## AgAuAl2Te4 (space group I-4)
r2SCAN+rVV10 results
vibrational free energy (50 K): 24 meV/atom
vibrational free energy (100 K): 17 meV/atom
vibrational free energy (200 K): -11 meV/atom
vibrational free energy (298 K): -51 meV/atom
vibrational free energy (600 K): -214 meV/atom
vibrational free energy (1000 K): -489 meV/atom

## Pr4O4(PO4)Cl (space group Pmn21)
r²SCAN results
vibrational free energy (50 K): 64 meV/atom
vibrational free energy (100 K): 62 meV/atom
vibrational free energy (200 K): 49 meV/atom
vibrational free energy (298 K): 29 meV/atom
vibrational free energy (600 K): -70 meV/atom
vibrational free energy (1000 K): -256 meV/atom